Computed values

At the r2SCAN level, HfTa3C4 (hafnium tantalum carbide) (space group Pm-3m) shows a plasma frequency of 7.35 eV, an rms Fermi velocity ⟨v_F²⟩^(1/2) of 9.28 ×10⁵ m/s and a figure of merit ρ0λ of 8.51 ×10⁻¹⁶ Ω m².

At the r2SCAN level, ErMnNi4 (space group F-43m) shows a plasma frequency of 3.68 eV, an rms Fermi velocity ⟨v_F²⟩^(1/2) of 2.78 ×10⁵ m/s, a figure of merit ρ0λ of 12.2 ×10⁻¹⁶ Ω m² and a current spin polarisation P of -8 %.

At the r2SCAN level, NiRh2Cu (space group I-4m2) shows a plasma frequency of 3.54 eV, an rms Fermi velocity ⟨v_F²⟩^(1/2) of 2.20 ×10⁵ m/s, a figure of merit ρ0λ of 9.96 ×10⁻¹⁶ Ω m², a minimum plasma frequency of 2.73 eV, a highest plasma frequency ωp in any direction of 3.89 eV and a ρ × λ (best axis) of 8.89 ×10⁻¹⁶ Ω m².

According to r2SCAN, the Ag-Al-Sn compound Ag12Al3Sn (space group P4/mmm) has a plasma frequency of 7.23 eV, an rms Fermi velocity ⟨v_F²⟩^(1/2) of 11.0 ×10⁵ m/s, a figure of merit ρ0λ of 10.8 ×10⁻¹⁶ Ω m², a minimum plasma frequency of 7.03 eV, a highest plasma frequency ωp in any direction of 7.33 eV and a ρ × λ (best axis) of 10.4 ×10⁻¹⁶ Ω m².

At the r2SCAN level, CsPt2B2 (cesium platinum boride) (space group C2/m) shows a plasma frequency of 3.17 eV, an rms Fermi velocity ⟨v_F²⟩^(1/2) of 6.72 ×10⁵ m/s, a figure of merit ρ0λ of 33.6 ×10⁻¹⁶ Ω m², a minimum plasma frequency of 0.54 eV, a highest plasma frequency ωp in any direction of 4.10 eV and a ρ × λ (best axis) of 21.1 ×10⁻¹⁶ Ω m².

At the r2SCAN level, ordered Y3CTe0.5S1.5 (space group C2/m) shows a plasma frequency of 2.91 eV, an rms Fermi velocity ⟨v_F²⟩^(1/2) of 4.78 ×10⁵ m/s, a figure of merit ρ0λ of 29.2 ×10⁻¹⁶ Ω m², a minimum plasma frequency of 2.13 eV, a highest plasma frequency ωp in any direction of 3.47 eV and a ρ × λ (best axis) of 20.5 ×10⁻¹⁶ Ω m².

According to r2SCAN, the Ba-Sr-Mg compound Ba2SrMg9 (space group R-3m) has a plasma frequency of 3.36 eV, an rms Fermi velocity ⟨v_F²⟩^(1/2) of 4.13 ×10⁵ m/s, a figure of merit ρ0λ of 19.9 ×10⁻¹⁶ Ω m², a minimum plasma frequency of 3.10 eV, a highest plasma frequency ωp in any direction of 3.48 eV and a ρ × λ (best axis) of 19.2 ×10⁻¹⁶ Ω m².

According to r2SCAN, La6AgSi2 (lanthanum silver silicide) (space group Immm) has a plasma frequency of 1.45 eV, an rms Fermi velocity ⟨v_F²⟩^(1/2) of 1.60 ×10⁵ m/s, a figure of merit ρ0λ of 40.7 ×10⁻¹⁶ Ω m², a minimum plasma frequency of 1.28 eV, a highest plasma frequency ωp in any direction of 1.64 eV and a ρ × λ (best axis) of 32.9 ×10⁻¹⁶ Ω m².

At the r2SCAN level, Ca2Au2In3Ga (space group Cm) shows a plasma frequency of 4.39 eV, an rms Fermi velocity ⟨v_F²⟩^(1/2) of 7.80 ×10⁵ m/s, a figure of merit ρ0λ of 21.4 ×10⁻¹⁶ Ω m², a minimum plasma frequency of 3.71 eV, a highest plasma frequency ωp in any direction of 5.13 eV and a ρ × λ (best axis) of 16.1 ×10⁻¹⁶ Ω m².

At the r2SCAN level, LaPaS3 (lanthanum protactinium sulfide) (space group Pnma) shows a plasma frequency of 0.48 eV, an rms Fermi velocity ⟨v_F²⟩^(1/2) of 1.44 ×10⁵ m/s, a figure of merit ρ0λ of 473 ×10⁻¹⁶ Ω m², a minimum plasma frequency of 0.36 eV, a highest plasma frequency ωp in any direction of 0.62 eV and a ρ × λ (best axis) of 362 ×10⁻¹⁶ Ω m².

At the r2SCAN level, the Mg-Hf-Cu compound Mg14HfCu (space group Amm2) shows a plasma frequency of 3.54 eV, an rms Fermi velocity ⟨v_F²⟩^(1/2) of 5.22 ×10⁵ m/s, a figure of merit ρ0λ of 22.3 ×10⁻¹⁶ Ω m², a minimum plasma frequency of 2.71 eV, a highest plasma frequency ωp in any direction of 3.98 eV and a ρ × λ (best axis) of 18.4 ×10⁻¹⁶ Ω m².

At the r2SCAN level, CrRh3S4 (chromium rhodium sulfide) (space group P-43m) shows a plasma frequency of 2.06 eV, an rms Fermi velocity ⟨v_F²⟩^(1/2) of 2.29 ×10⁵ m/s and a figure of merit ρ0λ of 31.2 ×10⁻¹⁶ Ω m².

According to r2SCAN, Sr3Ga4Ge4 (space group C2/m) has a plasma frequency of 3.13 eV, an rms Fermi velocity ⟨v_F²⟩^(1/2) of 6.04 ×10⁵ m/s, a figure of merit ρ0λ of 33.4 ×10⁻¹⁶ Ω m², a minimum plasma frequency of 2.18 eV, a highest plasma frequency ωp in any direction of 3.93 eV and a ρ × λ (best axis) of 25.8 ×10⁻¹⁶ Ω m².

According to r2SCAN, the Zr-Ti-Co compound Zr3Ti2Co3 (space group Cmcm) has a plasma frequency of 2.56 eV, an rms Fermi velocity ⟨v_F²⟩^(1/2) of 2.14 ×10⁵ m/s, a figure of merit ρ0λ of 17.2 ×10⁻¹⁶ Ω m², a minimum plasma frequency of 1.49 eV, a highest plasma frequency ωp in any direction of 3.58 eV and a ρ × λ (best axis) of 9.41 ×10⁻¹⁶ Ω m².

At the r2SCAN level, Cs2Al2GeSi (space group P4mm) shows a plasma frequency of 2.05 eV, an rms Fermi velocity ⟨v_F²⟩^(1/2) of 5.39 ×10⁵ m/s, a figure of merit ρ0λ of 69.9 ×10⁻¹⁶ Ω m², a minimum plasma frequency of 0.26 eV, a highest plasma frequency ωp in any direction of 2.50 eV and a ρ × λ (best axis) of 47.0 ×10⁻¹⁶ Ω m².

At the r2SCAN level, the Sc-Mg-Pt-Al compound Sc2MgPt4Al (space group P4/mmm) shows a plasma frequency of 6.14 eV, an rms Fermi velocity ⟨v_F²⟩^(1/2) of 8.27 ×10⁵ m/s, a figure of merit ρ0λ of 11.1 ×10⁻¹⁶ Ω m², a minimum plasma frequency of 2.25 eV, a highest plasma frequency ωp in any direction of 7.35 eV and a ρ × λ (best axis) of 7.89 ×10⁻¹⁶ Ω m².

According to r2SCAN, Ti2AuZn (space group P4/mmm) has a plasma frequency of 4.89 eV, an rms Fermi velocity ⟨v_F²⟩^(1/2) of 5.02 ×10⁵ m/s, a figure of merit ρ0λ of 10.9 ×10⁻¹⁶ Ω m², a minimum plasma frequency of 4.26 eV, a highest plasma frequency ωp in any direction of 5.18 eV and a ρ × λ (best axis) of 9.52 ×10⁻¹⁶ Ω m².

At the r2SCAN level, the Rh-Pt-Zn-Al compound RhPtZnAl (space group F-43m) shows a plasma frequency of 5.78 eV, an rms Fermi velocity ⟨v_F²⟩^(1/2) of 5.56 ×10⁵ m/s and a figure of merit ρ0λ of 11.8 ×10⁻¹⁶ Ω m².

According to r²SCAN+rVV10, La4ScS7 (lanthanum scandium sulfide) (space group Cm) has a plasma frequency of 1.88 eV, an rms Fermi velocity ⟨v_F²⟩^(1/2) of 4.90 ×10⁵ m/s, a figure of merit ρ0λ of 69.5 ×10⁻¹⁶ Ω m², a minimum plasma frequency of 0.78 eV, a highest plasma frequency ωp in any direction of 2.86 eV and a ρ × λ (best axis) of 31.5 ×10⁻¹⁶ Ω m².

According to r2SCAN, Mg6PdSb2 (space group P-62m) has a plasma frequency of 3.81 eV, an rms Fermi velocity ⟨v_F²⟩^(1/2) of 5.04 ×10⁵ m/s, a figure of merit ρ0λ of 18.6 ×10⁻¹⁶ Ω m², a minimum plasma frequency of 3.57 eV, a highest plasma frequency ωp in any direction of 3.93 eV and a ρ × λ (best axis) of 17.8 ×10⁻¹⁶ Ω m².

At the r²SCAN+rVV10 level, MnTeSe4 (space group C2/m) shows a plasma frequency of 1.51 eV, an rms Fermi velocity ⟨v_F²⟩^(1/2) of 3.08 ×10⁵ m/s, a figure of merit ρ0λ of 70.2 ×10⁻¹⁶ Ω m², a minimum plasma frequency of 1.36 eV, a highest plasma frequency ωp in any direction of 1.59 eV and a ρ × λ (best axis) of 64.5 ×10⁻¹⁶ Ω m².

According to r2SCAN, the V-Fe-Co compound VFeCo2 (space group P4/mmm) has a plasma frequency of 4.78 eV, an rms Fermi velocity ⟨v_F²⟩^(1/2) of 3.61 ×10⁵ m/s, a figure of merit ρ0λ of 8.99 ×10⁻¹⁶ Ω m², a minimum plasma frequency of 4.21 eV, a highest plasma frequency ωp in any direction of 5.05 eV and a ρ × λ (best axis) of 7.87 ×10⁻¹⁶ Ω m².

According to r²SCAN+rVV10, SrY6Te8 (strontium yttrium telluride) (space group Fm-3m) has a plasma frequency of 3.75 eV, an rms Fermi velocity ⟨v_F²⟩^(1/2) of 7.08 ×10⁵ m/s and a figure of merit ρ0λ of 26.6 ×10⁻¹⁶ Ω m².

At the r2SCAN level, ordered ScHf0.5Zr2Ti0.5 (space group P4/mmm) shows a plasma frequency of 2.74 eV, an rms Fermi velocity ⟨v_F²⟩^(1/2) of 2.22 ×10⁵ m/s, a figure of merit ρ0λ of 16.2 ×10⁻¹⁶ Ω m², a minimum plasma frequency of 2.28 eV, a highest plasma frequency ωp in any direction of 2.94 eV and a ρ × λ (best axis) of 14.2 ×10⁻¹⁶ Ω m².

According to r2SCAN, the Sr-Ag-In-Al compound Sr2AgIn3Al4 (space group P-4m2) has a plasma frequency of 4.14 eV, an rms Fermi velocity ⟨v_F²⟩^(1/2) of 7.66 ×10⁵ m/s, a figure of merit ρ0λ of 23.3 ×10⁻¹⁶ Ω m², a minimum plasma frequency of 1.71 eV, a highest plasma frequency ωp in any direction of 4.93 eV and a ρ × λ (best axis) of 16.8 ×10⁻¹⁶ Ω m².

At the r2SCAN level, LaTa2Fe9 (space group R-3m) shows a plasma frequency of 2.70 eV, an rms Fermi velocity ⟨v_F²⟩^(1/2) of 2.51 ×10⁵ m/s, a figure of merit ρ0λ of 18.3 ×10⁻¹⁶ Ω m², a minimum plasma frequency of 2.54 eV, a highest plasma frequency ωp in any direction of 2.78 eV and a ρ × λ (best axis) of 17.5 ×10⁻¹⁶ Ω m².

At the r2SCAN level, the Y-Ag-Au compound Y3Ag2Au (space group P-3m1) shows a plasma frequency of 4.64 eV, an rms Fermi velocity ⟨v_F²⟩^(1/2) of 5.91 ×10⁵ m/s, a figure of merit ρ0λ of 13.8 ×10⁻¹⁶ Ω m², a minimum plasma frequency of 4.54 eV, a highest plasma frequency ωp in any direction of 4.70 eV and a ρ × λ (best axis) of 13.6 ×10⁻¹⁶ Ω m².

At the r2SCAN level, the Nb-Ru-Pt compound Nb6Ru5Pt (space group C2/m) shows a plasma frequency of 3.60 eV, an rms Fermi velocity ⟨v_F²⟩^(1/2) of 3.31 ×10⁵ m/s, a figure of merit ρ0λ of 14.5 ×10⁻¹⁶ Ω m², a minimum plasma frequency of 3.01 eV, a highest plasma frequency ωp in any direction of 3.93 eV and a ρ × λ (best axis) of 13.0 ×10⁻¹⁶ Ω m².

According to r²SCAN+rVV10, Y6CuSb2 (yttrium copper antimonide) (space group P-62m) has a plasma frequency of 2.21 eV, an rms Fermi velocity ⟨v_F²⟩^(1/2) of 2.78 ×10⁵ m/s, a figure of merit ρ0λ of 30.6 ×10⁻¹⁶ Ω m², a minimum plasma frequency of 1.51 eV, a highest plasma frequency ωp in any direction of 3.18 eV and a ρ × λ (best axis) of 15.0 ×10⁻¹⁶ Ω m².

According to r2SCAN, ErNiC2 (space group Amm2) has a plasma frequency of 3.30 eV, an rms Fermi velocity ⟨v_F²⟩^(1/2) of 4.49 ×10⁵ m/s, a figure of merit ρ0λ of 21.1 ×10⁻¹⁶ Ω m², a minimum plasma frequency of 1.89 eV, a highest plasma frequency ωp in any direction of 4.76 eV and a ρ × λ (best axis) of 10.0 ×10⁻¹⁶ Ω m².

According to r²SCAN+rVV10, Ba2CuAgP2 (barium copper silver phosphide) (space group P-6m2) has a plasma frequency of 0.45 eV, an rms Fermi velocity ⟨v_F²⟩^(1/2) of 2.52 ×10⁵ m/s, a figure of merit ρ0λ of 678 ×10⁻¹⁶ Ω m², a minimum plasma frequency of 0.28 eV, a highest plasma frequency ωp in any direction of 0.51 eV and a ρ × λ (best axis) of 550 ×10⁻¹⁶ Ω m².

According to r2SCAN, AcRu2Si2 (actinium ruthenium silicide) (space group I4/mmm) has a plasma frequency of 3.93 eV, an rms Fermi velocity ⟨v_F²⟩^(1/2) of 6.07 ×10⁵ m/s, a figure of merit ρ0λ of 19.8 ×10⁻¹⁶ Ω m², a minimum plasma frequency of 3.21 eV, a highest plasma frequency ωp in any direction of 5.07 eV and a ρ × λ (best axis) of 12.1 ×10⁻¹⁶ Ω m².